BeV2O6 (P-1, #2) by r²SCANh => magnetic moment 0.00 μB per formula unit
low-temperature phase MnBi (P63/mmc, #194) by r²SCAN+rVV10 => magnetic moment 3.9 μB/formula unit
CeFeGe3 (I4mm, #107) by r2SCAN => magnetic moment 0.11 μB/formula unit
URuGa5 (P4/mmm, #123) by PBEsol+SOC (remark: not the ground state) => net magnetic moment 0.96 μB/formula unit
Fe2InN (P63/mmc, #194) by LDA (remark: another spin order may be lower) => total spin moment per formula unit 1.52 μB
MnFeAl2 (Fm-3m) by WC => total magnetic moment 2.60 μB per formula unit
CuCd16Sn15As24P8 (P1, #1) by r²SCAN+rVV10 => net magnetic moment 0.00 μB per formula unit
NH4CdCl3-type RbSnI3 by r²SCAN+rVV10 => total magnetic moment 0.00 μB/formula unit
YAu2Zn (Fm-3m, #225) by r2SCAN => total magnetic moment 0.00 μB/formula unit
CoAlV2O8 (Cm, #8) by PBE => total magnetic moment 0.00 μB per formula unit
RaTe3 (P-421m, #113) by r²SCAN+rVV10 => magnetic moment 0.00 μB per formula unit
NaRuF6 (R-3, #148) by r²SCAN+rVV10 (remark: other calculations of this phase find no net moment) => total magnetic moment 3.00 μB/formula unit
Ba2MnTeO6 (P4/mmm, #123) by r²SCAN+rVV10 (remark: another spin order may be lower) => magnetic moment 4.02 μB per formula unit
KRu2S2 (I4/mmm) by r2SCAN => magnetic moment 0.00 μB per formula unit
Y5Ni2As (I4/mcm, #140) by r2SCAN => net magnetic moment 0.00 μB/formula unit
Ba3Sn3N4 (P21/c, #14) by r2SCAN => magnetic moment 0.00 μB per formula unit
NaTi2O2N (P-3m1) by r2SCAN => total magnetic moment per formula unit 0.00 μ_B
Ca4ScGaAl2O10 (P21/c) by PBEsol => total magnetic moment per formula unit 0.00 μB
Co2Ir (Cm) by r2SCAN => net magnetic moment 4.33 μB per formula unit
CoNiCu (P3m1) by vdW-DF-cx (remark: other calculations of this phase find no net moment) => magnetic moment 2.13 μB per formula unit
Au6AlP3 (P-1, #2) by r²SCAN+rVV10 => total spin moment 0.00 μB per formula unit
Zr2MoO6 (C2/m, #12) by MS0 (remark: other calculations of this phase find no net moment) => total spin moment 2.00 μB per formula unit
Ti4MnCo5 (P4/mmm, #123) by r2SCAN => total spin moment 7.79 μB/formula unit
Rb2CuC3 (R3m, #160) by HSE06 => net magnetic moment 0.00 μB/formula unit
Co5Pt7 (Cm) by r2SCAN => magnetic moment 12.59 μB per formula unit
Cu12Sb4S13 (I-43m, #217) by B3LYP => total spin moment per formula unit 2.00 μB
C8H8CuN6O4 (P21/c, #14) by r²SCAN+rVV10 => total magnetic moment per formula unit 1.00 μ_B
RhVO4 (P2/c, #13) by SCAN => magnetic moment 0.00 μB per formula unit
ZnTi5N6 (C2/m, #12) by r²SCAN+rVV10 => magnetic moment 0.00 μB per formula unit
La3Ga4Ge4 (P2/m) by r2SCAN => net moment 0.00 μB/formula unit
K3Co2Cl7 (I4/mmm, #139) by LDA (remark: another spin order may be lower) => magnetic moment 5.29 μB per formula unit
TcNi3 (Pm-3m, #221) by PBEsol (remark: another spin order may be lower) => net magnetic moment 1.47 μB per formula unit